Task: estimate the PET-MAD-S 1.6+D3(BJ) (machine-learned potential) result for In2GaAl2Sb5 (space group Imm2).
Answer: Hill shear modulus 23.51 GPa, E_Hill 60.69 GPa, polycrystalline Poisson's ratio ν (Hill average) 0.291, empirical-model Hv 3.550 GPa, longitudinal sound speed in the polycrystalline material 3.930 km/s and aggregate shear-wave velocity VS 2.135 km/s

Task: estimate the SevenNet-l3i5 (machine-learned potential) result for Al₂BaO₈V₂ (space group #147).
Answer: Hill shear modulus 22.39 GPa, E_Hill 60.80 GPa, elastic stiffness c11 109.7 GPa, elastic stiffness c12 62.84 GPa, elastic stiffness c13 50.57 GPa and elastic stiffness c33 97.23 GPa

Task: estimate the PET-OMAD-S (machine-learned potential) result for RbSc₂Se₄Tl (space group #187).
Answer: Hill shear modulus 24.67 GPa, E_Hill 62.41 GPa, elastic stiffness c11 73.01 GPa, elastic stiffness c12 27.51 GPa, elastic stiffness c13 28.35 GPa and elastic stiffness c33 85.16 GPa

Task: estimate the MACE-MPA-0 (machine-learned potential) result for Cu₈Ru (space group #139).
Answer: Hill shear modulus 52.38 GPa, E_Hill 140.2 GPa, elastic stiffness c11 233.8 GPa, elastic stiffness c12 77.51 GPa, elastic stiffness c13 129.0 GPa and elastic stiffness c33 166.7 GPa

Task: estimate the MACE-MPA-0 (machine-learned potential) result for CO₅PuRb (space group #194).
Answer: Hill shear modulus 21.01 GPa, E_Hill 52.32 GPa, elastic stiffness c11 104.8 GPa, elastic stiffness c12 52.73 GPa, elastic stiffness c13 7.86 GPa and elastic stiffness c33 32.79 GPa

Q: What does PET-OMAD-S (machine-learned potential) give for cubic CsK₂Sb?
A: The Hill shear modulus is 9.10 GPa, the E_Hill is 22.31 GPa, the elastic stiffness c11 is 21.85 GPa, the elastic stiffness c12 is 9.41 GPa, the elastic stiffness c44 is 11.75 GPa and the polycrystalline Poisson's ratio ν (Hill average) is 0.226.

Task: estimate the Stillinger-Weber (force field) result for HgCdSSe (space group R3m).
Answer: Hill shear modulus 27.84 GPa, E_Hill 72.07 GPa, elastic stiffness c11 98.89 GPa, elastic stiffness c12 39.46 GPa, elastic stiffness c13 36.63 GPa and elastic stiffness c33 102.0 GPa

Task: estimate the MACE-MPA-0 (machine-learned potential) result for Ca₆HfS₈ (space group #225).
Answer: Hill shear modulus 32.95 GPa, E_Hill 81.25 GPa, elastic stiffness c11 105.2 GPa, elastic stiffness c12 23.42 GPa, elastic stiffness c44 28.52 GPa and polycrystalline Poisson's ratio ν (Hill average) 0.233

Q: What does DFT-PBEsol give for CaMg3F8 (space group Immm)?
A: The Hill shear modulus is 37.56 GPa, the E_Hill is 98.65 GPa, the MgF₂–CaF₂ mixing energy (P42/mnm endmembers as reference) is 27.73 meV atom⁻¹, the polycrystalline Poisson's ratio ν (Hill average) is 0.313, the longitudinal sound speed in the polycrystalline material is 6.759 km/s and the aggregate shear-wave velocity VS is 3.526 km/s.

Q: What does PET-OMAD-S (machine-learned potential) give for ordered Ba₅Sb₀.₅P₃.₅ (space group #5)?
A: The Hill shear modulus is 14.65 GPa, the E_Hill is 38.29 GPa, the maximum phonon frequency at Γ (simulation cell) is 358.4 cm-1, the Ba₅P₄–Ba₅Sb₄ mixing energy (Cmce endmembers as reference) is 14.41 meV atom⁻¹, the polycrystalline Poisson's ratio ν (Hill average) is 0.306 and the longitudinal sound speed in the polycrystalline material is 3.291 km/s.

Q: What does PET-OMAD-S (machine-learned potential) give for LiTiNO (space group Pmmn)?
A: The Hill shear modulus is 107.6 GPa, the E_Hill is 262.0 GPa, the polycrystalline Poisson's ratio ν (Hill average) is 0.218, the longitudinal sound speed in the polycrystalline material is 8.711 km/s, the aggregate shear-wave velocity VS is 5.231 km/s and the θD from the mean sound velocity is 829.5 K.

Q: What does PET-OMAD-S (machine-learned potential) give for Ti3NbN4 (space group Pm-3m)?
A: The Hill shear modulus is 161.3 GPa, the E_Hill is 404.8 GPa, the elastic stiffness c11 is 597.1 GPa, the elastic stiffness c12 is 114.3 GPa, the elastic stiffness c44 is 122.5 GPa and the polycrystalline Poisson's ratio ν (Hill average) is 0.255.

Q: What does PET-OMat-S (machine-learned potential) give for Ta3BC3 (space group Imm2)?
A: The Hill shear modulus is 111.5 GPa, the E_Hill is 296.6 GPa, the polycrystalline Poisson's ratio ν (Hill average) is 0.330, the longitudinal sound speed in the polycrystalline material is 5.786 km/s, the aggregate shear-wave velocity VS is 2.916 km/s and the θD from the mean sound velocity is 442.2 K.

Task: estimate the MACE-MPA-0 (machine-learned potential) result for AlC₂MgW₄ (space group #187).
Answer: Hill shear modulus 65.96 GPa, E_Hill 172.5 GPa, elastic stiffness c11 236.2 GPa, elastic stiffness c12 115.5 GPa, elastic stiffness c13 105.8 GPa and elastic stiffness c33 218.9 GPa

Q: What does DFT-PBEsol give for As₃B₄Ga₂Sb₃ (space group #156)?
A: The Hill shear modulus is 67.02 GPa, the E_Hill is 162.3 GPa, the elastic stiffness c11 is 189.1 GPa, the elastic stiffness c12 is 46.28 GPa and the elastic stiffness c13 is 38.29 GPa.

Q: What does PET-MAD-S 1.6 (machine-learned potential) give for AgHf₂MgPd₂Zr₂ (space group #99) (superlattice period 1 + 1)?
A: The Hill shear modulus is 42.25 GPa, the E_Hill is 109.0 GPa, the elastic stiffness c11 is 137.2 GPa, the elastic stiffness c12 is 75.25 GPa, the elastic stiffness c13 is 70.59 GPa and the elastic stiffness c33 is 93.53 GPa.

Q: What does DFT-PBEsol give for Br₄CsOV (space group #5)?
A: The Hill shear modulus is 4.08 GPa, the E_Hill is 10.53 GPa, the maximum phonon frequency at Γ (simulation cell) is 1046 cm-1, the polycrystalline Poisson's ratio ν (Hill average) is 0.290, the longitudinal sound speed in the polycrystalline material is 1.853 km/s and the aggregate shear-wave velocity VS is 1.007 km/s.

Q: What does PET-OMAD-S (machine-learned potential) give for HNaSeZn (space group #166)?
A: The Hill shear modulus is 19.03 GPa, the E_Hill is 48.05 GPa, the elastic stiffness c11 is 75.91 GPa, the elastic stiffness c12 is 27.47 GPa, the elastic stiffness c13 is 19.66 GPa and the elastic stiffness c33 is 38.24 GPa.

In the lab, OZn (P63mc) shows a Young's modulus of 120 GPa (303 K). In the lab, OZn (hexagonal, P63mc) shows a shear modulus of 45 GPa (293 K, polycrystal average from single-crystal data).
Q: What does DFT (LDA) give for B3 OZn?
A: The Hill shear modulus is 42.36 GPa, the E_Hill is 117.0 GPa, the elastic stiffness c11 is 190.2 GPa, the elastic stiffness c12 is 149.2 GPa and the elastic stiffness c44 is 68.60 GPa.

Q: What does DFT-PBEsol give for MoO₈SrV₂ (space group #12) (remark: doubtful: it relaxed to a cell whose proportions differ from the given one's by over 8%)?
A: The Hill shear modulus is 26.13 GPa, the E_Hill is 70.03 GPa, the elastic stiffness c11 is 126.8 GPa, the elastic stiffness c12 is 75.92 GPa, the elastic stiffness c13 is 39.75 GPa and the elastic stiffness c33 is 105.5 GPa.

Q: What does PET-MAD-S 1.6 (machine-learned potential) give for ordered Hg₀.₇₅Mg₀.₂₅S₀.₅Se₀.₅ (space group #35)?
A: The Hill shear modulus is 13.65 GPa, the E_Hill is 37.54 GPa, the polycrystalline Poisson's ratio ν (Hill average) is 0.375, the longitudinal sound speed in the polycrystalline material is 3.238 km/s, the aggregate shear-wave velocity VS is 1.448 km/s and the θD from the mean sound velocity is 162.0 K.

Task: estimate the PET-OMat-S (machine-learned potential) result for Al₂InNSb₂ (space group #8).
Answer: Hill shear modulus 19.61 GPa, E_Hill 49.88 GPa, polycrystalline Poisson's ratio ν (Hill average) 0.272, longitudinal sound speed in the polycrystalline material 3.543 km/s, aggregate shear-wave velocity VS 1.984 km/s and θD from the mean sound velocity 228.9 K